{"compound": "Te", "space_group": "P3₁21, No. 152", "method": "DFT (LDA)", "remark": "doubtful: it relaxed to a cell whose proportions differ from the given one's by over 8%", "volume of the unit cell (3 atoms) [Å³]": 96.50}
{"compound": "In₆ZnSiN₈", "space_group": "P-42m, No. 111", "method": "DFT-PBEsol", "unit-cell volume (16 atoms) [Å³]": 225.0}